- TaNb2Sn [P42/mmc]: PBEsol + SOC high-energy cut-off of the phonon spectrum 28 meV
- Ca2IrH5 [I4mm]: HSE calculated minimum direct band gap 1.596 eV
- 1T-hafnium diselenide, evaluated at temperature T = 300 K: r²SCAN+rVV10 median velocity of phonons carrying heat along the worst-conducting direction 1.3 km s⁻¹, median lifetime of heat-carrying phonons along the direction of lowest thermal conductivity 84 ps
- HfPdGe [P63mc]: PET-MAD-S 1.6 (machine-learned potential) (remark: without LO-TO splitting) maximum zone-center phonon frequency (no LO-TO splitting) 234 cm⁻¹
- ZrCoPtIn [F-43m]: r²SCAN absorption cross section per unit volume of a small sphere in water from 400 to 700 nm 9.9 μm²/μm³, absorption cross section per unit volume of a small sphere in water from 700 to 1350 nm 3.8 μm²/μm³
- Ca3In2P4 [Pnnm]: r²SCAN closest In–P contact distance 2.56 angstrom, closest Ca–P contact distance 2.86 angstrom
- V2SnC MAX phase [P63/mmc]: r²SCAN (remark: metallic, and in good metals electrons carry most of the heat) electronic heat conductivity λ_e at 300 K by the Wiedemann–Franz–Lorenz law 29 W/(m·K), Pugh ratio (K/G) 1.69, longitudinal acoustic velocity 5.88 km s⁻¹, v_t 3.38 km s⁻¹, average speed of sound 3.76 km s⁻¹, Debye temperature 469 K, minimum lattice thermal conductivity κ_min 1.2 W/(m·K)
- TaPd2Ni [P4/mmm], -2.4% biaxial strain parallel to (001): r²SCAN minimum optical phonon frequency ω_min at the Γ point (imaginary modes negative) 108.1 cm⁻¹
- Ag2FeSnSe4 [I-4], (101) slab: r²SCAN γ_surf 0.34 J m-2
- AgBiCo2F8 [Cmmm]: r²SCAN+U shear modulus μ 15.3 GPa, Young's modulus E 43.1 GPa, Poisson's ratio (μ) 0.41, mass per unit volume 5.57 g cm⁻³, bulk modulus (K) 79.1 GPa, universal elastic anisotropy index 31
- LiHf2Al9 [P4/mmm]: r²SCAN n(Hf 5d) per atom summed over filled states 3.6, band center ε_5d − E_F of occupied Hf states -2.83 eV, n(Al 3p) per atom summed over filled states 2.2, band center ε_3p − E_F of occupied Al states -4.00 eV
- Ta6ReTc [I4/mmm]: r²SCAN plasma frequency 6.30 eV, √⟨v_F²⟩ 6.71 ×10⁵ m/s, ρ_0 × λ 8.85 ×10⁻¹⁶ Ω m², lowest Drude plasma frequency 5.20 eV, largest intraband plasma frequency 6.78 eV, ρλ along the most favorable axis 7.73 ×10⁻¹⁶ Ω m²
- Li2CdSnTe4 [Pmn21]: r²SCAN+rVV10 shear modulus μ 10 GPa, Young's modulus E 28 GPa
- Y2MgRh2 [P4/mbm]: r²SCAN mean atomic volume 21.1 Å³ per atom
- RbAcAu2Sb2 [P-3m1]: r²SCAN+rVV10 wavelength of the reflectance dip 510 nm, minimum reflectance of the dip 31 %
- RuIrGaGe [F-43m]: HSE calculated band-gap energy (incl. SOC) 0.00 eV
- chalcopyrite lithium thioindate: r²SCAN directionally averaged hole effective mass (harmonic mean) 0.708 m_0
- YZr4Zn5 [P4/mmm]: r²SCAN plasma frequency 2.14 eV, √⟨v_F²⟩ 2.82 ×10⁵ m/s, ρ_0 × λ 33.4 ×10⁻¹⁶ Ω m², lowest Drude plasma frequency 1.44 eV, largest intraband plasma frequency 2.42 eV, ρλ along the most favorable axis 26.8 ×10⁻¹⁶ Ω m²
- Mg2AgInS4 [Cm], (010) slab, 4.1-Å-thick slab: r²SCAN surface ionization potential 6.18 eV
- Sr3AlP3 [Cmce], Si on Al's site, in the growth that favours it most: r²SCAN+rVV10 with HSE06 band edges (remark: further charges may be stable) defect formation energy of the +1 charge state for E_F at the valence band edge -0.71 eV, defect formation energy of the 0 charge state for E_F at the valence band edge 1.05 eV
- NiSn(PO4)2 [P21/m], at 300 K: r²SCAN+U lattice thermal conductivity along the a axis within a single 100 nm grain 4.4 W/(m·K), b-axis lattice thermal conductivity of a single 100 nm grain 5.1 W/(m·K), lattice thermal conductivity along the c axis within a single 100 nm grain 3.6 W/(m·K)
- W2Ru6B [Fm-3m]: r²SCAN g(E_F) 0.38 per eV per atom
- Cu2ScGaO4 [P-3m1]: r²SCAN pressure derivative of the band gap 33.3 meV/GPa, calculated volume deformation potential of the band gap a_V -5.00 eV, calculated logarithmic volume derivative of the minimum direct bandgap -6.07 eV, bulk modulus (K) 150 GPa
- Sn3Se3S [Cmcm]: r²SCAN+rVV10 mean interband ε″ (800–2500 nm) 10